* Pt2PdTa [I4/mmm]: r2SCAN unit-cell volume 123.3 Å³, number of formula units Z 2, volume per atom 15.41 Å³
* Al2Co2TaTi [Pm]: r2SCAN unit cell volume (6 atoms) 82.61 Å³
* VKBrCl5 [Imm2]: HSE06 cell volume V (Z = 2) 503.0 Å³
* TiIr [Pm-3m]: r2SCAN unit-cell volume (2 atoms) 30.01 Å³
* Cu3V [P63/mmc]: PBEsol (remark: not the ground state) unit-cell volume (8 atoms) 95.95 Å³
* ordered Ga0.5Al0.5Sb [P63mc]: r²SCAN+D3(BJ) cell volume V (8 atoms) 220.9 Å³, volume per atom 27.61 Å³
* Bi2Mg4O9 [P-3c1]: r2SCAN volume of the unit cell 351.3 Å³, number of formula units Z 2, volume per atom 11.71 Å³
* PtNiZr4Ge2Si2 [Cm]: r2SCAN unit cell volume 339.1 Å³, number of formula units Z 2
* Ag2BaSi [R3m]: r2SCAN volume of the conventional unit cell (hexagonal axes, Z = 3) 310.9 Å³
* red lead [Pbam]: r2SCAN volume of the unit cell 238.6 Å³, number of formula units Z 2
* WTa11 [Cmmm]: PBEsol unit cell volume 419.5 Å³, number of atoms in the cell 24
* AlPtNiZr [F-43m]: r2SCAN cell volume V (16 atoms) 248.5 Å³
* perovskite barium zirconium sulfide: vdW-DF2 cell volume V (Z = 4) 534.6 Å³
* HfAl2O5 [C2/c]: r2SCAN unit cell volume 324.8 Å³, number of atoms in the cell 32
* ZrSi7C8 [P3m1]: PBE unit cell volume (16 atoms) 178.7 Å³
* rubidium hydrogen selenide [P21/m]: r2SCAN unit cell volume 176.3 Å³, number of atoms in the cell 6
* Sc4Al3GaO12 [P-1]: SevenNet-0 (machine-learned potential) cell volume 195.5 Å³, number of formula units Z 1
* Fe3NaO5 [Pnnm]: r²SCAN+U cell volume 389.9 Å³, number of formula units Z 4
* FeSc3C4 [Immm]: MACE-MPA-0 (machine-learned potential) unit cell volume (Z = 2) 177.7 Å³
* Ga4N3P [R3m]: r2SCAN volume of the unit cell (hexagonal axes) 321.2 Å³, number of atoms in the cell 24
* GaNiW4C2 [P-6m2]: r²SCAN+rVV10 unit cell volume (8 atoms) 102.2 Å³
* Ba7Hf4O13(O2)2 [C2/c]: r²SCAN+rVV10 volume of the conventional unit cell (Z = 4) 1716 Å³
* Pd4GeP [Pnma]: r2SCAN volume of the conventional unit cell 351.4 Å³, number of atoms in the cell 24
* WNbS3Se [P21/m]: r²SCAN+D3(BJ) unit cell volume 232.9 Å³, number of formula units Z 2